DFT results

Zn2Ge2AsP3 (space group C2), P vacancy, site 2b at 0 0.76 0.5 | r²SCAN with HSE06 band edges (remark: further charges may be stable) | zero phonon line (electron capture at charge 0) 1.01 eV | relaxation energy (electron capture at charge 0) 0.19 eV | mean phonon energy (electron capture at charge 0) 27 meV | lower bound on the Huang Rhys factor (electron capture at charge 0) 7.0 | classical barrier to nonradiative capture (electron capture at charge 0) 0.92 eV | emission peak if radiative (electron capture at charge 0) 0.83 eV
spodumene (LiAlSi₂O₆), Al_Si center | r²SCAN with HSE06 band edges | zero phonon line (electron capture at charge 0) 6.03 eV | relaxation energy (electron capture at charge 0) 1.41 eV | mean phonon energy (electron capture at charge 0) 79 meV | lower bound on the Huang Rhys factor (electron capture at charge 0) 17.9 | classical barrier to nonradiative capture (electron capture at charge 0) 3.77 eV | emission peak if radiative (electron capture at charge 0) 4.62 eV
C3 Co1 N3 Sr3 (space group P6₃/m), S_N center | r²SCAN with HSE06 band edges (remark: further charges may be stable) | zero phonon line (hole capture at charge -2) 1.15 eV | relaxation energy (hole capture at charge -2) 0.56 eV | mean phonon energy (hole capture at charge -2) 65 meV | lower bound on the Huang Rhys factor (hole capture at charge -2) 8.6 | classical barrier to nonradiative capture (hole capture at charge -2) 0.15 eV | emission peak if radiative (hole capture at charge -2) 0.58 eV
Ga2 O4 Sr1 (space group P2₁/c), Ga_Sr center, site multiplicity 4, Wyckoff letter e, coordinates 0.46 0.74 0.15 | r²SCAN with HSE06 band edges | zero phonon line (hole capture at charge 0) 3.55 eV | relaxation energy (hole capture at charge 0) 1.42 eV | mean phonon energy (hole capture at charge 0) 49 meV | classical barrier to nonradiative capture (hole capture at charge 0) 0.80 eV | emission peak if radiative (hole capture at charge 0) 2.13 eV | emission width at 300 K (hole capture at charge 0) 0.72 eV
La3NbO7 (space group Cmcm), O vacancy, site 16h at 0.12 0.31 0.53 | r²SCAN with HSE06 band edges (remark: further charges may be stable; The perfect crystal gains by a distortion that a defect or a carrier set off in another calculation, so it is probably unstable at 0 K, and these numbers are for the undistorted form) | zero phonon line (hole capture at charge +1) 3.63 eV | relaxation energy (hole capture at charge +1) 0.71 eV | mean phonon energy (hole capture at charge +1) 79 meV | lower bound on the Huang Rhys factor (hole capture at charge +1) 8.9 | classical barrier to nonradiative capture (hole capture at charge +1) 3.04 eV | emission peak if radiative (hole capture at charge +1) 2.93 eV
2H-MoSe₂, Se_Mo center | hybrid DFT (HSE06) (remark: further charges may be stable) | zero phonon line (hole capture at charge -1) 0.73 eV | relaxation energy (hole capture at charge -1) 0.04 eV | emission peak if radiative (hole capture at charge -1) 0.69 eV | emission width at 300 K (hole capture at charge -1) 0.11 eV
TiO₂(B) (space group C2/m), Tiᵢ center | r²SCAN with HSE06 band edges (remark: further charges may be stable) | zero phonon line (hole capture at charge +3) 2.93 eV | relaxation energy (hole capture at charge +3) 0.78 eV | mean phonon energy (hole capture at charge +3) 72 meV | lower bound on the Huang Rhys factor (hole capture at charge +3) 10.7 | classical barrier to nonradiative capture (hole capture at charge +3) 1.50 eV | emission peak if radiative (hole capture at charge +3) 2.16 eV
Ga1 S1 (space group P6̄m2), Br_S center, crystallographic position 2i, (x, y, z) = (2/3, 1/3, 0.15) | r²SCAN+rVV10 with HSE06 band edges | zero phonon line (hole capture at charge 0) 1.67 eV | relaxation energy (hole capture at charge 0) 0.66 eV | mean phonon energy (hole capture at charge 0) 21 meV | lower bound on the Huang Rhys factor (hole capture at charge 0) 31.4 | classical barrier to nonradiative capture (hole capture at charge 0) 0.39 eV | emission peak if radiative (hole capture at charge 0) 1.01 eV
Cd4 Mg1 S5 (space group I4̄), Sᵢ center | r²SCAN+rVV10 with HSE06 band edges | zero phonon line (electron capture at charge +1) 2.02 eV | relaxation energy (electron capture at charge +1) 0.46 eV | mean phonon energy (electron capture at charge +1) 37 meV | lower bound on the Huang Rhys factor (electron capture at charge +1) 12.4 | classical barrier to nonradiative capture (electron capture at charge +1) 1.34 eV | emission peak if radiative (electron capture at charge +1) 1.56 eV
wurtzite-stannite Cu2ZnGeS4 (space group Pmn21), Sb on Ge's site | r²SCAN with HSE06 band edges | zero phonon line (electron capture at charge +1) 1.07 eV | relaxation energy (electron capture at charge +1) 0.29 eV | mean phonon energy (electron capture at charge +1) 40 meV | lower bound on the Huang Rhys factor (electron capture at charge +1) 7.2 | classical barrier to nonradiative capture (electron capture at charge +1) 0.53 eV | emission peak if radiative (electron capture at charge +1) 0.78 eV
Al7 Ga1 N8 (space group Cm), N_Al center, Wyck. 4b, frac. coords. 0.25 0.25 0.5 | r²SCAN with HSE06 band edges (remark: further charges may be stable) | zero phonon line (hole capture at charge -1) 2.77 eV | relaxation energy (hole capture at charge -1) 0.97 eV | mean phonon energy (hole capture at charge -1) 64 meV | classical barrier to nonradiative capture (hole capture at charge -1) 0.82 eV | emission peak if radiative (hole capture at charge -1) 1.79 eV | emission width at 300 K (hole capture at charge -1) 0.64 eV
Ga1 N4 P1 Zn2 (space group I4̄), V_N center | r²SCAN with HSE06 band edges (remark: further charges may be stable) | zero phonon line (hole capture at charge 0) 2.46 eV | relaxation energy (hole capture at charge 0) 0.59 eV | mean phonon energy (hole capture at charge 0) 62 meV | classical barrier to nonradiative capture (hole capture at charge 0) 1.50 eV | emission peak if radiative (hole capture at charge 0) 1.88 eV | emission width at 300 K (hole capture at charge 0) 0.49 eV
alpha-TiNI, Te_I center | r²SCAN+rVV10 with HSE06 band edges (remark: further charges may be stable) | zero phonon line (hole capture at charge -1) 0.37 eV | relaxation energy (hole capture at charge -1) 0.25 eV | mean phonon energy (hole capture at charge -1) 40 meV | lower bound on the Huang Rhys factor (hole capture at charge -1) 6.3 | classical barrier to nonradiative capture (hole capture at charge -1) 0.01 eV
ZnGa3ON3 (space group P1), Ga vacancy, site 1a at 0.5 0.0 0.51 | r²SCAN with HSE06 band edges (remark: further charges may be stable) | zero phonon line (electron capture at charge +1) 1.38 eV | relaxation energy (electron capture at charge +1) 1.44 eV
SrTaF7 (space group P21/m), Ta on Sr's site | r²SCAN with HSE06 band edges (remark: further charges may be stable) | zero phonon line (hole capture at charge +2) 5.24 eV | relaxation energy (hole capture at charge +2) 2.03 eV | mean phonon energy (hole capture at charge +2) 52 meV | classical barrier to nonradiative capture (hole capture at charge +2) 1.27 eV | emission peak if radiative (hole capture at charge +2) 3.21 eV | emission width at 300 K (hole capture at charge +2) 0.88 eV
Bi2 Ca1 O4 (space group C2/m), Oᵢ center | r²SCAN with HSE06 band edges | zero phonon line (hole capture at charge -2) 1.49 eV | relaxation energy (hole capture at charge -2) 0.65 eV | mean phonon energy (hole capture at charge -2) 41 meV | lower bound on the Huang Rhys factor (hole capture at charge -2) 15.9 | classical barrier to nonradiative capture (hole capture at charge -2) 0.27 eV | emission peak if radiative (hole capture at charge -2) 0.84 eV
PdB2O4 (space group I-42d), N on O's site, site 16e at 0.07 0.66 0.25 | r²SCAN with HSE06 band edges | zero phonon line (hole capture at charge -1) 2.30 eV | relaxation energy (hole capture at charge -1) 0.49 eV | mean phonon energy (hole capture at charge -1) 108 meV | lower bound on the Huang Rhys factor (hole capture at charge -1) 4.6 | classical barrier to nonradiative capture (hole capture at charge -1) 1.65 eV | emission peak if radiative (hole capture at charge -1) 1.81 eV
Ir1 O9 V3 (space group C2/c), Ir_V center, site multiplicity 4, Wyckoff letter e, coordinates 0 0.47 0.25 | r²SCAN with HSE06 band edges (remark: further charges may be stable) | zero phonon line (hole capture at charge -1) 1.18 eV | relaxation energy (hole capture at charge -1) 0.52 eV | mean phonon energy (hole capture at charge -1) 34 meV | classical barrier to nonradiative capture (hole capture at charge -1) 0.21 eV | emission peak if radiative (hole capture at charge -1) 0.66 eV | emission width at 300 K (hole capture at charge -1) 0.41 eV
As1 Cu1 Ga2 S2 (space group I4̄m2), V_S center | r²SCAN with HSE06 band edges | zero phonon line (hole capture at charge -1) 0.60 eV | relaxation energy (hole capture at charge -1) 0.11 eV | emission peak if radiative (hole capture at charge -1) 0.49 eV | emission width at 300 K (hole capture at charge -1) 0.18 eV